crystal; symmetry; system; method; remark; result
ScV2Al20; Fd-3m; -; r²SCAN; -; formation energy per atom -0.2 eV/atom
MnSnTeO6; P321; -; r2SCAN+U; -; "root-mean-square displacement of manganese along the c axis at 298 K 0.075 Å; r.m.s. amplitude of thermal vibration of Mn transverse to the c-axis at T = 298 K 0.078 Å; root-mean-square displacement of tin along the c axis at 298 K 0.064 Å; r.m.s. amplitude of thermal vibration of Sn transverse to the c-axis at T = 298 K 0.058 Å; root-mean-square displacement of tellurium along the c axis at 298 K 0.062 Å; r.m.s. amplitude of thermal vibration of Te transverse to the c-axis at T = 298 K 0.054 Å"
B5N3PAs; Imm2; (100) plane strained biaxially by +1.5%; r²SCAN; -; "softest optical mode frequency at q = 0 (negative if unstable) 175.3 cm⁻¹; Tr(κ_L)/3 at 300 K 55.33 W m⁻¹ K⁻¹; isotopically pure lattice thermal conductivity κ_pure at 300 K, averaged over x, y and z 57.40 W m⁻¹ K⁻¹"
Ba2Ag3InSn4; P-4m2; -; r²SCAN; -; "unscreened Drude plasma energy 4.16 eV; lowest bare plasma energy over all polarisations 2.45 eV; lowest-energy plasmon 11.03 eV; percentage of solar radiation absorbed by an opaque slab 44 %; fraction of daylight transmitted by a 10-nm-thick film 26 %; energy width ΔE of the hyperbolic window 0.00 eV"
Gd2MoO5; P2_1/c; -; r²SCAN; -; atomic volume 14 Å3/atom
ScAgAlSn; Pmmm; -; r²SCAN; -; density of states at the Fermi energy including spin-orbit interaction 0.31 per eV per atom
La2Co2Ge; C2/c; -; r²SCAN; -; atomic volume 21 Å3/atom
anhydrous magnesium sulfate (MgSO4); Pmn2_1; fixed CdSO4 cell; HSE; -; computed E_g^dir 7.033 eV
BaCr10S16; P-1; -; r²SCAN; -; atomic volume 19 Å3/atom
cubic NbN(100) deposited on tetragonal InGaP2(112) [zincblende (110)]; -; -; r2SCAN+rVV10 with HSE06 band edges; this method failed a lab check: a barrier's change between two metals on one substrate; "electron injection barrier 1.08 eV; hole injection barrier 0.70 eV"
Ba3Ir4Sn4; I-43m; -; r²SCAN; -; "ε′(633 nm) 4.9; imaginary dielectric function ε_2(633 nm) 17"
NaVH3BP2O10; C2/c; -; HSE; -; size of the largest magnetic moment inside any vanadium atomic sphere 1.56 μB
CrFe3As4; Pm; -; r²SCAN; -; ρλ along the worst axis 42.5 ×10⁻¹⁶ Ω m²
VFeRhPt; Pmmm; at p = 12 GPa; GGA-PBEsol; doubtful; magnetic moment 0.4 μ_B/atom
Ag3Al2F9; R-3c; -; r²SCAN; -; "V_zz(Ag) 1.04 ×10²¹ V/m²; Ag quadrupolar asymmetry parameter η_Q 0.96; V_zz(Al) 1.04 ×10²¹ V/m²; Al quadrupolar asymmetry parameter η_Q 0.00; Al quadrupolar coupling constant C_Q (absolute value) 3.70 MHz; highest nuclear quadrupole resonance frequency of aluminum 1.11 MHz"
La4IrPtI2; P2/m; -; r2SCAN+rVV10; -; density of states at the Fermi level 0.60 per eV per atom
C15 HfFe2; -; -; r²SCAN; -; "absolute value of the spin moment μ_S at the Hf site (SOC included) 0.57 μB; absolute value of the spin moment μ_S at the Fe site (SOC included) 2.45 μB; net spin magnetic moment including spin–orbit interaction 3.65 μB per formula unit"
Cd4SeS3; R3m; -; HSE06 + SOC; -; intrinsic conductivity normalised by the relaxation time τ at 900 K 0.00019 ×10¹⁸ per Ω m s
CsLaSi2Te2O12; P-3; -; GGA-PBEsol; -; bulk modulus B 85 GPa
FePd6Bi; P4/mmm; -; r²SCAN; -; density of states at the Fermi level 0.39 per eV per atom
Sr3Pd7Au2; R-3m; -; r²SCAN; -; "interband imaginary permittivity ε″ at 0.5 eV 31; interband imaginary permittivity ε″ at 0.75 eV 22; interband imaginary permittivity ε″ at 1 eV 26; interband imaginary permittivity ε″ at 1.25 eV 40; interband imaginary permittivity ε″ at 1.5 eV 33; interband imaginary permittivity ε″ at 2 eV 20"
BaPdAgSb2; P4/nmm; -; r2SCAN+rVV10; -; density of states at the Fermi level 0.41 per eV per atom
CaAuZn3; Cmcm; -; r²SCAN; -; computed VBM–CBM gap 0.0 eV
Hf2CSe; R-3m; -; PET-MAD-S 1.6 (machine-learned potential); -; bulk modulus B 150 GPa